First-principles data

Within r2SCAN meta-GGA, BaLa₃Al₂ (space group Pmc2₁) is found to have an interband ε2 (3 eV) of 9.0 and an interband ε2 (5 eV) of 5.2. Sr₃Au₄Ge₄ (space group Immm) was studied in r2SCAN meta-GGA, where its interband ε2 (0.5 eV) equals 48, its interband ε2 (0.75 eV) equals 52, its interband ε2 (1 eV) equals 38, its interband ε2 (1.25 eV) equals 32, its interband ε2 (1.5 eV) equals 24 and its interband ε2 (2 eV) equals 11. Within r2SCAN meta-GGA, Pd3SnTe (space group Pmc21) is found to have an interband ε2 (0.5 eV) of 50, an interband ε2 (0.75 eV) of 55, an interband ε2 (1 eV) of 43, an interband ε2 (1.25 eV) of 30, an interband ε2 (1.5 eV) of 25 and an interband ε2 (2 eV) of 18. Sc₄PI₅ (space group C2/m) was studied in r2SCAN+rVV10, where its interband ε2 (0.5 eV) equals 4.5, its interband ε2 (0.75 eV) equals 2.3, its interband ε2 (1 eV) equals 5.1, its interband ε2 (1.25 eV) equals 5.2, its interband ε2 (1.5 eV) equals 8.9 and its interband ε2 (2 eV) equals 5.6. Ni₉Ge₂Sb (space group P4/mmm) was studied in r2SCAN meta-GGA, where its interband ε2 (3 eV) equals 9.1 and its interband ε2 (5 eV) equals 8.9. Ca₂Au₂Al (space group C2/c) was studied in r2SCAN meta-GGA, where its interband ε2 (0.5 eV) equals 88, its interband ε2 (0.75 eV) equals 49, its interband ε2 (1 eV) equals 36, its interband ε2 (1.25 eV) equals 26, its interband ε2 (1.5 eV) equals 17 and its interband ε2 (2 eV) equals 9.9. Within r2SCAN meta-GGA, RhIr₂Pt₂ (space group C2/m) is found to have an interband ε2 (3 eV) of 15 and an interband ε2 (5 eV) of 4.3. TaZnGa2 (space group I-4m2) was studied in r2SCAN meta-GGA, where its interband ε2 (0.5 eV) equals 5.4, its interband ε2 (0.75 eV) equals 10, its interband ε2 (1 eV) equals 17, its interband ε2 (1.25 eV) equals 19, its interband ε2 (1.5 eV) equals 16 and its interband ε2 (2 eV) equals 17. Within r2SCAN meta-GGA, HfAu6Zn5 (space group P2/m) is found to have an interband ε2 (0.5 eV) of 102, an interband ε2 (0.75 eV) of 75, an interband ε2 (1 eV) of 53, an interband ε2 (1.25 eV) of 45, an interband ε2 (1.5 eV) of 32 and an interband ε2 (2 eV) of 21. Cu₂ZrTe₃ (space group C2/m) was studied in r2SCAN+rVV10, where its interband ε2 (0.5 eV) equals 4.6, its interband ε2 (0.75 eV) equals 5.1, its interband ε2 (1 eV) equals 5.2, its interband ε2 (1.25 eV) equals 6.3, its interband ε2 (1.5 eV) equals 9.1 and its interband ε2 (2 eV) equals 12. Sc₂PdZn₁₆ (space group R3m) was studied in r2SCAN meta-GGA, where its interband ε2 (0.5 eV) equals 144, its interband ε2 (0.75 eV) equals 65, its interband ε2 (1 eV) equals 39, its interband ε2 (1.25 eV) equals 26, its interband ε2 (1.5 eV) equals 20 and its interband ε2 (2 eV) equals 20. Within r2SCAN meta-GGA, Y₄RuAl₁₂ (space group Im-3m) is found to have an interband ε2 (3 eV) of 18 and an interband ε2 (5 eV) of 10. Within r2SCAN meta-GGA, ScPS (space group P4/nmm) is found to have an interband ε2 (0.5 eV) of 3.0, an interband ε2 (0.75 eV) of 4.5, an interband ε2 (1 eV) of 2.4, an interband ε2 (1.25 eV) of 2.6, an interband ε2 (1.5 eV) of 2.5 and an interband ε2 (2 eV) of 16. Within r2SCAN meta-GGA, FeNi6Zn2 (space group P-62m) is found to have an interband ε2 (3 eV) of 11 and an interband ε2 (5 eV) of 7.1. BaSrAu₂P₂ (space group P-3m1) was studied in r2SCAN meta-GGA, where its interband ε2 (3 eV) equals 10 and its interband ε2 (5 eV) equals 7.4. Sc₇Al (space group Fm-3m) was studied in r2SCAN meta-GGA, where its interband ε2 (0.5 eV) equals 91, its interband ε2 (0.75 eV) equals 65, its interband ε2 (1 eV) equals 40, its interband ε2 (1.25 eV) equals 31, its interband ε2 (1.5 eV) equals 22 and its interband ε2 (2 eV) equals 11.